{"formula": "Sc5S6", "sg": "C2/m", "xc": "RPBE", "remark": "+1.16 eV on another face", "ΔE_N (RPBE) [eV]": 0.84}
{"formula": "FeB-type CuLa", "xc": "RPBE", "remark": "−2.55 eV on another face", "ΔE_N (RPBE) [eV]": -1.98}